Compound & Symmetry & Case & Theory & Calculated band gap Eg [eV] \\
\hline
monoclinic RbCuCdO2 & No. 13 & - & HSE06 & 2.76 \\
strontianite (SrCO3) & - & - & r2SCAN & 5.11 \\
rhombohedral Ba3Sc4O9 & No. 148 & - & r2SCAN & 4.10 \\
orthorhombic ScCu6Zn6 & No. 71 & - & r2SCAN & 0.00 \\
W0.238Hf0.762Se2 & No. 164 & disordered solid solution & HSE06 & 0.46 \\
monoclinic KYbP2O7 & No. 14 & - & HSE06 & 4.99 \\
tetragonal ordered Ta2.5Nb0.5Si2 & No. 83 & - & r2SCAN+D3(BJ) & 0.00 \\
Cu2ZnSiSe2Te2 & Fmm2 & - & HSE06 & 1.02 \\